crystal & symmetry & case & method & remark & result \\
\hline
CaZn2P2 & P-3m1 & holes & HSE06 with spin–orbit coupling & - & maximum PF/τ at room temperature with a Seebeck coefficient of at least 100 μV/K in magnitude 7.4 ×10¹⁰ W/(m K² s) \\
orthorhombic O3 Rb1 V1 & Pbcm & electrons as charge carriers & r²SCAN with spin–orbit coupling & The electrons are so heavy that they may hop rather than move in bands, which the calculation assumes & (PF/τ)_max (300 K) 12 ×10¹⁰ W/(m K² s); (PF/τ)_max (600 K) 17 ×10¹⁰ W/(m K² s); (PF/τ)_max (900 K) 18 ×10¹⁰ W/(m K² s) \\
Ba2YNbO6 & I4/m & holes & r²SCAN with spin–orbit coupling & - & (PF/τ)_max (300 K) 35 ×10¹⁰ W/(m K² s); (PF/τ)_max (600 K) 57 ×10¹⁰ W/(m K² s); (PF/τ)_max (900 K) 67 ×10¹⁰ W/(m K² s) \\
Zr2SeS3 & C2/m & holes & HSE06 with spin–orbit coupling & - & (PF/τ)_max (300 K) 11 ×10¹⁰ W/(m K² s); (PF/τ)_max (600 K) 24 ×10¹⁰ W/(m K² s); (PF/τ)_max (900 K) 36 ×10¹⁰ W/(m K² s) \\
orthorhombic Mg1 O5 Ti2 & Cmc21 & free holes & r²SCAN with spin–orbit coupling & - & (PF/τ)_max (300 K) 16 ×10¹⁰ W/(m K² s); (PF/τ)_max (600 K) 32 ×10¹⁰ W/(m K² s); (PF/τ)_max (900 K) 38 ×10¹⁰ W/(m K² s) \\
orthorhombic Ca1 O4 Se1 & Cmce & free holes & r²SCAN with spin–orbit coupling & - & (PF/τ)_max (300 K) 12 ×10¹⁰ W/(m K² s); (PF/τ)_max (600 K) 18 ×10¹⁰ W/(m K² s); (PF/τ)_max (900 K) 19 ×10¹⁰ W/(m K² s) \\
Be2SnSiP4 & I-4 & electrons & r²SCAN with spin–orbit coupling & - & (PF/τ)_max (300 K) 8.1 ×10¹⁰ W/(m K² s); (PF/τ)_max (600 K) 29 ×10¹⁰ W/(m K² s); (PF/τ)_max (900 K) 57 ×10¹⁰ W/(m K² s) \\
orthorhombic Au2 Cs2 S4 Sn1 & Fddd & electrons as charge carriers & r²SCAN with spin–orbit coupling & - & maximum PF/τ at room temperature with a Seebeck coefficient of at least 100 μV/K in magnitude 2.6 ×10¹⁰ W/(m K² s); maximum PF/τ at 600 K with a Seebeck coefficient of at least 100 μV/K in magnitude 9.7 ×10¹⁰ W/(m K² s) \\
Ruddlesden-Popper Sr2SnO4 & I4/mmm & electrons as charge carriers & r²SCAN with spin–orbit coupling & - & (PF/τ)_max (300 K) 2.5 ×10¹⁰ W/(m K² s); (PF/τ)_max (600 K) 7.0 ×10¹⁰ W/(m K² s); (PF/τ)_max (900 K) 13 ×10¹⁰ W/(m K² s) \\
SrZn2P2 & P-3m1 & holes & HSE06 with spin–orbit coupling & - & (PF/τ)_max (300 K) 7.0 ×10¹⁰ W/(m K² s); (PF/τ)_max (600 K) 24 ×10¹⁰ W/(m K² s); (PF/τ)_max (900 K) 45 ×10¹⁰ W/(m K² s) \\
rhombohedral In1 Sc1 Se2 & R-3m & electrons as charge carriers & r²SCAN with spin–orbit coupling & The undoped crystal's own electrons and holes change the coefficient by 10 μV/K or more up to 10¹⁸ per cm³ at 300 K, up to 10²⁰ at 600 K and up to 10²⁰ at 900 K, and the second set's often at heavier doping and lower temperature too. Those values, of which some even have their sign reversed, hang on the gap, and on giving electrons and holes the same relaxation time. r2SCAN usually makes a gap too narrow. HSE06 gives these bands a gap of 0.44 eV & (PF/τ)_max (300 K) 21 ×10¹⁰ W/(m K² s); (PF/τ)_max (600 K) 61 ×10¹⁰ W/(m K² s); (PF/τ)_max (900 K) 92 ×10¹⁰ W/(m K² s) \\
monoclinic Ag2 Bi1 La1 S4 & P2/m & electrons as charge carriers & HSE06 with spin–orbit coupling & - & maximum PF/τ at room temperature with a Seebeck coefficient of at least 100 μV/K in magnitude 8.7 ×10¹⁰ W/(m K² s) \\
rhombohedral Al1 Se1 Si1 & R-3m & free holes & r²SCAN with spin–orbit coupling & - & maximum PF/τ at room temperature with a Seebeck coefficient of at least 100 μV/K in magnitude 6.8 ×10¹⁰ W/(m K² s) \\
orthorhombic Ag2 Ge1 S4 Zn1 & Pmn21 & electrons as charge carriers & HSE06 with spin–orbit coupling & - & (PF/τ)_max (300 K) 1.8 ×10¹⁰ W/(m K² s); (PF/τ)_max (600 K) 4.9 ×10¹⁰ W/(m K² s); (PF/τ)_max (900 K) 8.8 ×10¹⁰ W/(m K² s) \\
rhombohedral La1 N3 W1 & R3c & free holes & r²SCAN with spin–orbit coupling & The undoped crystal's own electrons and holes change the coefficient by 10 μV/K or more up to 10¹⁸ per cm³ at 900 K, and the second set's often at heavier doping and lower temperature too. Those values hang on the gap, and on giving electrons and holes the same relaxation time. r2SCAN usually makes a gap too narrow. HSE06 gives these bands a gap of 1.91 eV & (PF/τ)_max (300 K) 17 ×10¹⁰ W/(m K² s); (PF/τ)_max (600 K) 48 ×10¹⁰ W/(m K² s); (PF/τ)_max (900 K) 70 ×10¹⁰ W/(m K² s) \\
orthorhombic B12 C2 Mg1 & Imma & free holes & r²SCAN with spin–orbit coupling & - & maximum PF/τ at room temperature with a Seebeck coefficient of at least 100 μV/K in magnitude 19 ×10¹⁰ W/(m K² s) \\